Pt4Rh4W(100) surface (I4/mmm, tetragonal), 8.2 Å film by r2SCAN => WF 5.2 eV
Sc5Zn4Al (P4/mmm), (101) surface, 6.5 Å film by r2SCAN+rVV10 => WF 3.6 eV
Bi5SnLa8(110) surface (I-4, tetragonal), terminated by La over Bi by r2SCAN+rVV10 => WF 3.1 eV
Ag3HfSc4(001) surface (P4/mmm, tetragonal), terminated by Ag over Sc by r2SCAN => WF 4.0 eV